First-principles data

[r²SCAN] VRuAs in No. 189: Ru NQCC (absolute value) = 22.6 MHz, highest NQR transition frequency for Ru = 6.27 MHz
[r²SCAN] CrPt7 in No. 225: calculated E_gap = 0.00 eV
[r²SCAN] Cs3Ga3V4O16 in No. 2: mean Bader charge on cesium atoms = 0.91 e, mean Bader charge on gallium atoms = 2.02 e, mean Bader charge on vanadium atoms = 2.26 e, mean Bader charge on oxygen atoms = -1.11 e
[r²SCAN] Sc4Pd5Zn in P4/mmm: density of states at the Fermi energy = 0.51 per eV per atom
[r²SCAN] Ag4MgCdGe2Te8 in No. 81, temperature: 300: κL along c at room temperature (r2SCAN-BTE) = 0.91 W/(m·K)
[r²SCAN] MgZrZn2 in P4/mmm: Vzz(Mg) = -0.14 ×10²¹ V/m², quadrupole asymmetry parameter for magnesium = 0.00, Mg NQCC (absolute value) = 0.680 MHz, highest NQR transition frequency for Mg = 0.204 MHz, Vzz(Zr) = 3.00 ×10²¹ V/m², quadrupole asymmetry parameter for zirconium = 0.00
[r²SCAN+U] Cs2CoPd3F12 in No. 2: net spin moment = 0.28 μ_B/atom
[r²SCAN+rVV10] KAg2SbS4 in I-42m, 121Sb Mössbauer spectrum: isomer shift at Sb nuclei (InSb standard) = 2.15 mm/s, quadrupolar coupling constant at the Sb nucleus = -0.62 mm/s, Vzz(Sb) = 1.41 ×10²¹ V/m², quadrupole asymmetry parameter for antimony = 0.00